First-principles data

Q: What does SevenNet-0 (machine-learned potential) give for hexagonal BaRh3B2 (P6/mmm) (+2% biaxial strain in the (0001) plane, other dimensions held)?
A: The lowest zone-center optical phonon frequency (negative if imaginary) is 44.92 1/cm.

Q: What does r²SCAN+rVV10 give for rhombohedral Ba3LaInS6 (R-3c)?
A: The E_form is -2.15 eV per atom.

Task: estimate the r²SCAN result for cubic Zr6IrSn (Pm-3).
Answer: Sn 5p orbital occupancy per atom 3.0 and centroid of the occupied Sn 5p PDOS (EF = 0) -2.91 eV

Q: What does r²SCAN+rVV10 give for the tetragonal Ti5CN4 (110) surface (I4/mmm) (4.2 Å film)?
A: The N(E) within ~0.2 eV of EF is 0.485 states/eV per atom.

Task: estimate the r²SCAN+rVV10 result for Ba8AuAs5 (I-4).
Answer: Ba 5p orbital occupancy per atom 6.0, occupied Ba 5p band centre relative to the VBM -13.09 eV, Au 5d orbital occupancy per atom 9.9, occupied Au 5d band centre relative to the VBM -4.06 eV, As 4s orbital occupancy per atom 1.8 and occupied As 4s band centre relative to the VBM -8.69 eV

Q: What does PBEsol give for SrZn15S16 (Pm)?
A: The E_form is -0.87 eV per atom.

Task: estimate the a dielectric-dependent hybrid + spin-orbit coupling result for LaGaO3/Sr0.5Pb0.5TiO3 on KTaO3(001) (remark: this method failed a lab check: barrier for electrons).
Answer: ΔEc (Sr0.5Pb0.5TiO3 relative to LaGaO3) -1.823 eV

Q: What does r²SCAN give for tetragonal ZrTiCr2Ge2 (P4/nmm)?
A: The modulus of rigidity is 79 GPa and the tensile modulus is 193 GPa.

Task: estimate the r²SCAN+rVV10 result for monoclinic Ba2TiS4 (P2_1/m).
Answer: pressure coefficient of the band gap dE_g/dP -23.7 meV/GPa, calculated volume deformation potential of the band gap aV 0.73 eV, calculated change in the smallest direct energy gap per unit volumetric strain 0.45 eV and bulk modulus under hydrostatic loading 30.9 GPa

Task: estimate the PBEsol result for cubic Cu4ZnCdO8 (F-43m).
Answer: volume per atom 10.7 Å³ per atom

Task: estimate the r²SCAN+rVV10 result for La2WO4(TeO3)2 (C2/c).
Answer: mass density 6.69 g/cm³, energy relative to competing phases -6 meV/atom and cohesive energy (E_coh) 5.85 eV per atom

Task: estimate the r²SCAN result for rhombohedral Ta8VC4S8 (R-3m).
Answer: electric field gradient Vzz at V -0.75 ×10²¹ V/m², EFG asymmetry (V) 0.21, absolute value of the nuclear quadrupole coupling constant of vanadium 0.937 MHz and highest V NQR frequency 0.200 MHz